First-principles data

| Compound | Symmetry | Theory | Unit cell volume [Å³] | Number of atoms in the cell |
|---|---|---|---|---|
| Ni2AgCu2In | P-6m2 | DFT (r2SCAN) | 82.48 | 6 |